First-principles data

compound & space group & case & measured & method & result \\
\hline
CsScUS5 & No. 63 & - & - & r²SCAN+rVV10 & elastic shear modulus 18.1 GPa; elastic modulus 47.1 GPa; Poisson ratio 0.30; mass density 4.66 g/cc; incompressibility K 38.0 GPa; universal elastic anisotropy index 1.4 \\
Ga5N2P2As & No. 44 & -1% [010] uniaxial strain & - & r2SCAN & elastic strain energy 0.971 meV/atom; uniaxial stress σ (positive in tension) -1.826 GPa \\
Sr2Mg2As2S & R-3m & - & - & G0W0 from r²SCAN (with r²SCAN's spin-orbit coupling added) & theoretical direct bandgap E_g,dir (G0W0 with SOC) 3.17 eV; smallest vertical gap minus band gap by single-shot GW including spin-orbit effects 0.64 eV \\
BaThV2O8 & No. 164 & - & - & r²SCAN shifted to the HSE06 gap & photon energy at which the direct absorption coefficient reaches 1 μm⁻¹ 5.22 eV; theoretical onset–gap separation (E_onset − E_gap) 0.06 eV; photon energy at which the direct absorption coefficient reaches 10 μm⁻¹ 5.33 eV; 589 nm absorption coefficient due to k-conserving transitions 0.00 per μm; ideal solar cell efficiency for a 0.5 μm thick absorber with direct absorption only 0.0 % \\
alpha-lithium nitride & - & - & density = 1.28 g/cm³ & r2SCAN & elastic shear modulus 36.6 GPa; elastic modulus 90.2 GPa; Poisson ratio 0.23; mass density 1.33 g/cc; incompressibility K 56.3 GPa; universal elastic anisotropy index 1.9 \\
W0.75Mo0.25S2/ZrSe2 bilayer & - & - & - & r²SCAN+rVV10 & interlayer binding energy 15.6 meV/Å^2; d_interlayer 3.40 Å; potential step due to the interface dipole -0.0426 eV \\
tetragonal SnO2(110)/orthorhombic BaZnOS(110) & - & - & - & r²SCAN+rVV10 with HSE06 band edges & barrier height for holes going from the film to the substrate -2.49 eV; barrier height for electrons going from the substrate to the film -3.02 eV \\
SrIrGa & No. 12 & - & - & r2SCAN & CIELAB lightness L* 73; CIELAB a* -1; color parameter b* -2; metric chroma C*_ab 3 \\